Calculated properties

* Sc₂TiGa intermetallic (space group P4/mmm, no. 123): HSEsol cell volume V (4 atoms) 76.99 Å³
* barium tantalum oxide (Ba₂TaO₄) (space group I4/mmm, no. 139): DFT (PBEsol) cell volume V (Z = 2) 219.5 Å³
* Ni₂PtAg₃Bi₆ intermetallic (space group R-3, no. 148): HSEsol cell volume V (hexagonal axes, Z = 3) 804.4 Å³, volume per atom 22.34 Å³
* Cd₃ZnTe₂Se₂ (space group C2, no. 5): Stillinger-Weber (force field) cell volume V 468.9 Å³, number of formula units Z 2, volume per atom 29.31 Å³
* MgHgZnCdTe₄ (space group Cm, no. 8): GAM cell volume V 580.0 Å³, number of formula units Z 2
* Sc2ZrO (space group P63/mmc): OFR2 cell volume V 136.8 Å³, number of atoms in the cell 8, volume per atom 17.10 Å³
* iron nickel zinc carbide (FeNi₅Zn₂C₂) (space group I4/mmm, no. 139): PET-OMat-S (machine-learned potential) cell volume V (Z = 2) 211.7 Å³, volume per atom 10.58 Å³
* In5Ga2AsSb6 (space group R3m): r2SCAN meta-GGA cell volume V (hexagonal axes) 1362 Å³, number of atoms in the cell 42
* TiNbAl6 (space group Cmmm): PET-OMAD-S (machine-learned potential) cell volume V 250.2 Å³, number of formula units Z 2
* GaAl₂As₂Sb (space group Cm, no. 8): r2SCAN meta-GGA cell volume V 298.4 Å³, number of atoms in the cell 12, volume per atom 24.87 Å³
* rubidium europium niobium oxide (RbEu₂Nb₃O₁₀) (space group P4/mmm, no. 123): PBE+U cell volume V 246.4 Å³, number of formula units Z 1, volume per atom 15.40 Å³
* rock-salt HfN (space group Fm-3m, no. 225): r2SCAN meta-GGA cell volume V 92.95 Å³, number of formula units Z 4